DFT results

Formula  Symmetry  Case  Functional  Remark  Highest zone-center phonon [cm⁻¹]
Cu₁₀SnGe  C2/m  at 6 GPa  GGA-PBEsol  without LO-TO splitting  265